DFT results

Al₄PtCeGe₂ (R3̄m) | DFT-r2SCAN | states at the Fermi level 0.26 per eV per atom
paramontroseite VO₂ (Pnma), +2% equibiaxial strain in (001) | DFT-PBEsol | density of states within about 0.4 eV of the Fermi level 0.557 states/eV per atom | spin polarisation near the Fermi level 89.52 % | largest spin moment on one atom 0.854 μB | energy relative to the unstrained cell 5.676 meV/atom | mean in-plane stress, positive in tension 4.247 GPa
Hg4SSeTe2 (I-42m), +2.4% uniaxial strain along [110], other dimensions held | DFT-PBEsol | lowest optical phonon at the zone centre (negative if imaginary) 18.89 cm⁻¹
BiCu₃O₈Se₂Cl (Pmmn) | HSEsol | net magnetic moment 0.20 μB/atom
Y₂BiO₂ (001) (I4/mmm) on Cu₂ZnSnSe₄ (100) (I4̄) | r2SCAN+rVV10 with HSE06 band edges (remark: this method failed a lab check: a barrier's change between two metals on one substrate) | electron barrier 0.470 eV | hole barrier 0.293 eV
Mn₂MgO₈ (P3̄m1) | optB86b-vdW+U | lowest optical phonon at the zone centre (negative if imaginary) -47.17 cm⁻¹
Si (111) covered by AuAl₂ | r2SCAN with HSE06 band edges (remark: this method failed its lab check) | electron barrier 0.78 eV | hole barrier 0.34 eV
RhNi₆W (I4/mmm) | DFT-r2SCAN | field gradient Vzz (W) 0.33 ×10²¹ V/m² | field gradient's asymmetry (W) 0.00 | field gradient Vzz (Rh) -6.10 ×10²¹ V/m² | field gradient's asymmetry (Rh) 0.00
TeAt (C2/m) | r2SCAN+rVV10 | mean Bader charge (Te) 0.15 e | mean Bader charge (At) -0.15 e
KGe₂VCl₈ (P1̄) | r2SCAN+U+rVV10 | hole mass (at 2° from the normal to the bc plane) 1.6 m_e | hole mass (along b) 2.0 m_e
InAg₃Ca₃ (C2/m) | DFT-r2SCAN | mean Bader charge (Ca) 1.37 e | mean Bader charge (Ag) -1.23 e | mean Bader charge (In) -0.41 e
SrPd3 (R-3m) | DFT-r2SCAN | reflectance (450 nm) 51 % | reflectance (550 nm) 57 % | reflectance (633 nm) 56 % | reflectance (650 nm) 56 %